Simulation summary

## CuP$_{15}$ (P$\bar{1}$, #2)
hybrid DFT (HSE06) results
theoretical 1L band gap: 2.15 eV

## Hg$_4$ZnTe$_5$ (R3m, #160)
r2SCAN+rVV10 results
imaginary part of the interband dielectric function at 3 eV: 7.9
imaginary part of the interband dielectric function at 5 eV: 8.3